Simulation summary

r2SCAN+rVV10 predicts that Ti2NbBr6 (P-1) has a unit cell volume of 452.9 Å³ and a number of atoms in the cell of 18.
PBEsol gives rock-salt InN (Fm-3m) a unit cell volume of 100.4 Å³ and a number of formula units Z of 4.
PBE+D3(BJ) predicts that AlBN2 (P-6m2) has a unit cell volume (4 atoms) of 48.64 Å³.
HSE06 predicts that MgRh5 (R32) has a unit cell volume (hexagonal axes, 18 atoms) of 248.8 Å³ and a volume per atom of 13.82 Å³.
r2SCAN+rVV10 gives Ca2LiGa3Al4 (P-4m2) a unit cell volume of 197.4 Å³, a number of formula units Z of 1 and a volume per atom of 19.74 Å³.
r²SCAN predicts that Zr2CO (P4mm) has a unit cell volume (Z = 3) of 150.9 Å³.
revPBE gives Heusler Co2FeGe (Fm-3m) a unit cell volume of 193.0 Å³, a number of formula units Z of 4 and a volume per atom of 12.06 Å³.
r2SCAN+rVV10 predicts that HgCdP4 (C2) has a unit cell volume of 265.9 Å³ and a number of atoms in the cell of 12.
r²SCAN predicts that L12 MnZn3 (Pm-3m) (remark: not the ground state; doubtful) has a unit cell volume (Z = 1) of 55.39 Å³ and a volume per atom of 13.85 Å³.
r²SCAN predicts that Sc3Pd2Al3 (P-62m) has a unit cell volume of 147.8 Å³ and a number of formula units Z of 1.
GFN1-xTB (tight binding) gives fcc copper a unit cell volume (4 atoms) of 55.90 Å³.
r²SCAN predicts that Tm2ReAl3 (P63/mmc) has a unit cell volume (Z = 2) of 225.7 Å³.